Q: What does r2SCAN give for Sn₅In₂ (space group Immm)?
A: The unscreened plasma energy of the conduction electrons is 7.83 eV, the smallest principal Drude plasma energy ħω_p is 6.60 eV, the energy of the lowest-lying plasmon is 12.69 eV, the plasmonic FOM (−Re ε/Im ε) at 633 nm is 1.5, the solar absorptivity of the opaque material is 14 % and the T_vis of a 10 nm film is 12 %.

Task: estimate the r2SCAN result for ZnMgCa₃ (space group Cmcm).
Answer: unscreened plasma energy of the conduction electrons 4.47 eV, smallest principal Drude plasma energy ħω_p 4.09 eV, energy of the lowest-lying plasmon 10.20 eV, plasmonic FOM (−Re ε/Im ε) at 633 nm 1.8, solar absorptivity of the opaque material 30 % and T_vis of a 10 nm film 60 %

Q: What does r2SCAN give for ordered CuSe₀.₅S₀.₅ (space group P4̄m2)?
A: The unscreened plasma energy of the conduction electrons is 5.23 eV, the smallest principal Drude plasma energy ħω_p is 4.71 eV, the energy of the lowest-lying plasmon is 2.48 eV, the transparency window width above the plasmon energy is 0.05 eV, the plasmonic FOM (−Re ε/Im ε) at 633 nm is 5.2 and the solar absorptivity of the opaque material is 26 %.

Q: What does r2SCAN give for Pb₂Y (space group Cmcm)?
A: The unscreened plasma energy of the conduction electrons is 5.28 eV, the smallest principal Drude plasma energy ħω_p is 4.40 eV, the energy of the lowest-lying plasmon is 13.50 eV, the plasmonic FOM (−Re ε/Im ε) at 633 nm is 0.40, the solar absorptivity of the opaque material is 34 % and the T_vis of a 10 nm film is 25 %.

Task: estimate the r2SCAN result for Pd₃Sr₂Ge₂ (space group C2/m).
Answer: unscreened plasma energy of the conduction electrons 3.18 eV, smallest principal Drude plasma energy ħω_p 0.86 eV, energy of the lowest-lying plasmon 12.08 eV, plasmonic FOM (−Re ε/Im ε) at 633 nm 0.09, solar absorptivity of the opaque material 47 % and T_vis of a 10 nm film 36 %

Task: estimate the r2SCAN result for Pt₂MnNb (space group P4/mmm).
Answer: unscreened plasma energy of the conduction electrons 4.09 eV, smallest principal Drude plasma energy ħω_p 3.83 eV, energy of the lowest-lying plasmon 13.15 eV, solar absorptivity of the opaque material 41 %, T_vis of a 10 nm film 11 % and width of the hyperbolic frequency range 0.00 eV

Q: What does r2SCAN give for AlRh₅Ti₄ (space group P4/mmm)?
A: The unscreened plasma energy of the conduction electrons is 4.30 eV, the smallest principal Drude plasma energy ħω_p is 4.05 eV, the energy of the lowest-lying plasmon is 12.60 eV, the solar absorptivity of the opaque material is 42 %, the T_vis of a 10 nm film is 25 % and the width of the hyperbolic frequency range is 0.00 eV.

Task: estimate the r2SCAN result for Pd6CuAg2 (space group C2/m).
Answer: unscreened plasma energy of the conduction electrons 4.06 eV, smallest principal Drude plasma energy ħω_p 3.37 eV, plasmonic FOM (−Re ε/Im ε) at 633 nm 0.56, solar absorptivity of the opaque material 33 %, T_vis of a 10 nm film 25 % and width of the hyperbolic frequency range 0.00 eV

Q: What does r2SCAN give for Pt₂PdCaB (space group P4/mmm)?
A: The unscreened plasma energy of the conduction electrons is 4.06 eV, the smallest principal Drude plasma energy ħω_p is 3.99 eV, the energy of the lowest-lying plasmon is 13.62 eV, the solar absorptivity of the opaque material is 46 %, the T_vis of a 10 nm film is 21 % and the width of the hyperbolic frequency range is 0.00 eV.

Q: What does r2SCAN give for Sr2IrN2 (space group I4/mmm)?
A: The unscreened plasma energy of the conduction electrons is 1.60 eV, the solar absorptivity of the opaque material is 70 %, the T_vis of a 10 nm film is 61 %, the width of the hyperbolic frequency range is 0.46 eV and the average interband ε₂ between 800 and 2500 nm is 5.6.

Task: estimate the r2SCAN result for Ti₂Hf₃Sb₃ (space group P6₃/mcm).
Answer: unscreened plasma energy of the conduction electrons 2.36 eV, smallest principal Drude plasma energy ħω_p 2.21 eV, energy of the lowest-lying plasmon 18.00 eV, solar absorptivity of the opaque material 47 %, T_vis of a 10 nm film 25 % and width of the hyperbolic frequency range 0.00 eV

Task: estimate the r2SCAN result for CaPdAl4 (space group Cmcm).
Answer: unscreened plasma energy of the conduction electrons 5.34 eV, smallest principal Drude plasma energy ħω_p 3.96 eV, energy of the lowest-lying plasmon 14.46 eV, plasmonic FOM (−Re ε/Im ε) at 633 nm 0.27, solar absorptivity of the opaque material 33 % and T_vis of a 10 nm film 20 %

Task: estimate the r2SCAN result for Bi₂SnPt₃ (space group Cmcm).
Answer: unscreened plasma energy of the conduction electrons 4.90 eV, energy of the lowest-lying plasmon 13.59 eV, plasmonic FOM (−Re ε/Im ε) at 633 nm 0.84, solar absorptivity of the opaque material 28 %, T_vis of a 10 nm film 25 % and width of the hyperbolic frequency range 0.00 eV

Q: What does r2SCAN give for Pt₂RuNb (space group P4/mmm)?
A: The unscreened plasma energy of the conduction electrons is 4.83 eV, the smallest principal Drude plasma energy ħω_p is 4.39 eV, the energy of the lowest-lying plasmon is 13.12 eV, the solar absorptivity of the opaque material is 36 %, the T_vis of a 10 nm film is 9 % and the width of the hyperbolic frequency range is 0.00 eV.

Q: What does r2SCAN give for Zn₁₂Ba (space group I4/mmm)?
A: The unscreened plasma energy of the conduction electrons is 5.30 eV, the smallest principal Drude plasma energy ħω_p is 4.45 eV, the energy of the lowest-lying plasmon is 11.33 eV, the plasmonic FOM (−Re ε/Im ε) at 633 nm is 0.59, the solar absorptivity of the opaque material is 24 % and the T_vis of a 10 nm film is 11 %.

Q: What does r2SCAN give for Sr2Ir5Si4 (space group Fmmm)?
A: The unscreened plasma energy of the conduction electrons is 4.16 eV, the smallest principal Drude plasma energy ħω_p is 2.05 eV, the energy of the lowest-lying plasmon is 17.40 eV, the plasmonic FOM (−Re ε/Im ε) at 633 nm is 0.13, the solar absorptivity of the opaque material is 46 % and the T_vis of a 10 nm film is 38 %.